Calculated properties

dolomite (CaMgC2O6) by DFT (PBEsol) => lowest zone-centre optic mode frequency (negative when imaginary) 148.9 cm^-1
15R-silicon carbide, +0.8% biaxial strain in the (11-20) plane by non-SCC DFTB (tight binding) => lowest zone-centre optic mode frequency (negative when imaginary) 168.8 cm^-1
Co3Si in Pm-3m, #221 by DFT (PBEsol) => lowest zone-centre optic mode frequency (negative when imaginary) 197.2 cm^-1
Hg2Zn3SSe4 in R3m, #160, +1.2% biaxial strain in the (11-20) plane by PET-OMAD-S (machine-learned potential) => lowest zone-centre optic mode frequency (negative when imaginary) 19.23 cm^-1